r2SCAN meta-GGA gives hollandite-type KIr4O8 (C2/m) an E_above_hull of 40 meV/atom, a cohesive energy of the solid of 4.99 eV per atom, a N(EF) of 0.28 per eV per atom, a bare Sommerfeld coefficient of 8.7 mJ/(mol K²), a crystal density of 9.56 g/cm3 and a ΔEf with SOC of -1.009 eV per atom. r2SCAN meta-GGA predicts that Ta2Nb3Al (Cmmm) has an E_above_hull of 73 meV/atom, a cohesive energy of the solid of 6.57 eV per atom, a N(EF) of 1.01 per eV per atom, a bare Sommerfeld coefficient of 14.34 mJ/(mol K²), a crystal density of 10.46 g/cm3 and a ΔEf with SOC of -0.108 eV per atom. r2SCAN meta-GGA predicts that NbV2Sn (P4/mmm) has an E_above_hull of 61 meV/atom, a cohesive energy of the solid of 4.87 eV per atom, a N(EF) of 0.49 per eV per atom, a bare Sommerfeld coefficient of 4.64 mJ/(mol K²), a crystal density of 7.67 g/cm3 and a ΔEf with SOC of -0.112 eV per atom. r2SCAN+U gives RbMg4Mn6O15 (Im-3m) an E_above_hull of 0.0 meV/atom, a N(EF) of 0.04 per eV per atom, a bare Sommerfeld coefficient of 2.9 mJ/(mol K²) and a crystal density of 4.39 g/cm3. r2SCAN meta-GGA predicts that AcNpN2F (P4/nmm) has an E_above_hull of 25 meV/atom, a cohesive energy of the solid of 5.99 eV per atom, a N(EF) of 0.13 per eV per atom, a bare Sommerfeld coefficient of 1.50 mJ/(mol K²), a crystal density of 10.49 g/cm3 and a ΔEf with SOC of -2.325 eV per atom. r2SCAN meta-GGA predicts that La6YMg2 (Fmmm) has an E_above_hull of 59 meV/atom, a cohesive energy of the solid of 3.47 eV per atom, a N(EF) of 1.26 per eV per atom, a bare Sommerfeld coefficient of 26.82 mJ/(mol K²) and a crystal density of 5.14 g/cm3. r2SCAN meta-GGA gives Y6Ni2Ir (Immm) an E_above_hull of 45 meV/atom, a cohesive energy of the solid of 4.97 eV per atom, a N(EF) of 0.75 per eV per atom, a bare Sommerfeld coefficient of 15.84 mJ/(mol K²), a crystal density of 6.57 g/cm3 and a ΔEf with SOC of -0.392 eV per atom. r2SCAN meta-GGA gives Mn4CuGaC2 (P-6m2) an E_above_hull of 58 meV/atom, a cohesive energy of the solid of 4.43 eV per atom, a N(EF) of 0.23 per eV per atom, a bare Sommerfeld coefficient of 4.32 mJ/(mol K²) and a crystal density of 7.03 g/cm3. r2SCAN meta-GGA predicts that Mn2NiPtSb2 (R3m) has an E_above_hull of 11 meV/atom, a cohesive energy of the solid of 4.13 eV per atom, a N(EF) of 0.31 per eV per atom, a bare Sommerfeld coefficient of 4.38 mJ/(mol K²), a crystal density of 9.08 g/cm3 and a ΔEf with SOC of -0.472 eV per atom. r2SCAN meta-GGA predicts that HfNiCuIn (P-3m1) has an E_above_hull of 31 meV/atom, a cohesive energy of the solid of 4.65 eV per atom, a N(EF) of 0.52 per eV per atom, a bare Sommerfeld coefficient of 4.88 mJ/(mol K²), a crystal density of 10.75 g/cm3 and a ΔEf with SOC of -0.324 eV per atom. r2SCAN meta-GGA gives Y4Rh3Ag (P4/mmm) an E_above_hull of 0.0 meV/atom, a cohesive energy of the solid of 5.20 eV per atom, a N(EF) of 0.53 per eV per atom, a bare Sommerfeld coefficient of 10.08 mJ/(mol K²) and a crystal density of 7.66 g/cm3. r2SCAN meta-GGA predicts that Ta3Rh7 (C2/m) has an E_above_hull of 19 meV/atom, a cohesive energy of the solid of 6.82 eV per atom, a N(EF) of 0.66 per eV per atom, a bare Sommerfeld coefficient of 15.5 mJ/(mol K²), a crystal density of 14.23 g/cm3 and a ΔEf with SOC of -0.622 eV per atom. r2SCAN meta-GGA predicts that La2Pd2SnP (P-6m2) has an E_above_hull of 67 meV/atom, a cohesive energy of the solid of 4.93 eV per atom, a N(EF) of 0.41 per eV per atom, a bare Sommerfeld coefficient of 5.82 mJ/(mol K²), a crystal density of 7.46 g/cm3 and a ΔEf with SOC of -1.146 eV per atom. r2SCAN+rVV10 predicts that Cs2SrInSb2 (Ibam) has an E_above_hull of 87 meV/atom, a cohesive energy of the solid of 2.66 eV per atom, a N(EF) of 0.28 per eV per atom, a bare Sommerfeld coefficient of 3.90 mJ/(mol K²), a crystal density of 4.65 g/cm3 and a ΔEf with SOC of -0.705 eV per atom. r2SCAN meta-GGA predicts that VNi2P2 (P-3m1) has an E_above_hull of 68 meV/atom, a cohesive energy of the solid of 4.78 eV per atom, a N(EF) of 0.73 per eV per atom, a bare Sommerfeld coefficient of 8.60 mJ/(mol K²) and a crystal density of 5.98 g/cm3. r2SCAN meta-GGA predicts that La6ScZn5 (Cmmm) has an E_above_hull of 58 meV/atom, a cohesive energy of the solid of 3.15 eV per atom, a N(EF) of 0.88 per eV per atom, a bare Sommerfeld coefficient of 24.8 mJ/(mol K²) and a crystal density of 6.17 g/cm3.